Calculated properties

Te₃Cl₂ (tritellurium dichloride) (space group P2₁/c) by r²SCAN+D3(BJ) → conventional cell volume 619.5 Å³, number of formula units Z 4, volume per atom 30.97 Å³
MnAu (space group Pm3̄m) by GGA-PBEsol (remark: not the ground state) → unit cell volume 31.78 Å³, number of atoms in the cell 2, volume per atom 15.89 Å³
BiPTe₂IBr (space group Pm) by r²SCAN+D3(BJ) → cell volume V 200.1 Å³, number of formula units Z 1
B2 YCu by DFT-LDA → conventional cell volume (Z = 1) 38.68 Å³
In₂Ag₁₂AlGa (space group I4/mmm) by PET-MAD-S 1.6 (machine-learned potential) → volume of the conventional unit cell 566.1 Å³, number of formula units Z 2
ScNiPb (space group P6̄2m) by r²SCAN → unit-cell volume 166.1 Å³, number of atoms in the cell 9
Al₅N₂As₃ (space group R3m) by r²SCAN+SOC → unit cell volume (hexagonal axes) 521.7 Å³, number of atoms in the cell 30
brookite titanium dioxide (space group Pbca) by Buckingham (force field) → cell volume V 253.6 Å³, number of atoms in the cell 24
TiB (space group Pnma) by SevenNet-l3i5 (machine-learned potential) → conventional cell volume (Z = 4) 85.21 Å³
MnRu₅Ir₆ (space group Cmmm) by r²SCAN → unit cell volume 332.6 Å³, number of atoms in the cell 24
Si₄Ge₃C (space group P4̄3m) by GFN1-xTB (tight binding) → unit cell volume 155.9 Å³, number of formula units Z 1
Hg₃SeS₂ (space group Cc) by r²SCAN → unit cell volume (Z = 4) 651.1 Å³, volume per atom 27.13 Å³
SnSi₄CGe₄ (space group I4̄m2) by GGA-PBEsol → unit cell volume 396.2 Å³, number of formula units Z 2
Nb2CP (space group P63/mmc) by GGA-PBEsol → unit cell volume (8 atoms) 106.4 Å³, volume per atom 13.30 Å³
LaY2Ga3N6 (space group C2) by r²SCAN → unit cell volume (24 atoms) 342.1 Å³
Y₄Cu₂Ga₅ (space group P2/m) by r²SCAN → volume of the conventional unit cell 227.1 Å³, number of atoms in the cell 11
TiNiSi₄ (space group R3̄m) by PET-OMat-S (machine-learned potential) → unit-cell volume (hexagonal axes) 267.1 Å³, number of formula units Z 3, volume per atom 14.84 Å³
CuGaSeTe (space group P-3m1) by PBE+D3(BJ) → conventional cell volume (Z = 2) 197.6 Å³
inverse Heusler Fe₂CoSi (space group F4̄3m) by GAM → cell volume V 174.1 Å³, number of formula units Z 4
NaCuCrTe₃ (space group P2₁/m) by r²SCAN+rVV10 → cell volume V 300.8 Å³, number of atoms in the cell 12
Sn₃CSi₂ (space group Imm2) by GGA-PBEsol → unit cell volume (12 atoms) 276.2 Å³
Cu₂InAlO₄ (space group P2/m) by DFT-LDA → conventional cell volume 91.92 Å³, number of formula units Z 1, volume per atom 11.49 Å³
Sc₁₂Co₆Bi (space group Im3̄) by r²SCAN → unit-cell volume (38 atoms) 730.0 Å³, volume per atom 19.21 Å³
AsSeBr (space group P21/m) by rev-vdW-DF2 → volume of the unit cell 161.6 Å³, number of atoms in the cell 6
VNbC₂ (space group P4/mmm) by GGA-PBEsol → volume of the conventional unit cell (4 atoms) 40.03 Å³
CaC2 (space group I4/mmm) by DFT-LDA → unit-cell volume (Z = 2) 89.03 Å³
AlRuO₄ (space group P4̄2₁m) by r²SCAN → conventional cell volume 117.4 Å³, number of formula units Z 2, volume per atom 9.780 Å³
SnGeTe2 (space group P4/mmm) by GGA-PBEsol → conventional cell volume 113.1 Å³, number of formula units Z 1
SrLuAgS₃ (space group Cmcm) by PET-OMAD-S (machine-learned potential) → unit cell volume 518.1 Å³, number of atoms in the cell 24
inverse Heusler Mn₂RuSn (space group F4̄3m) by optPBE-vdW → volume of the unit cell (16 atoms) 249.0 Å³
Ta4NbVN6 (space group P-6) by r²SCAN → unit cell volume 133.2 Å³, number of formula units Z 1
Ti₂FeIr₂CoAl₂ (space group P4̄m2) by HSE → volume of the unit cell 106.3 Å³, number of formula units Z 1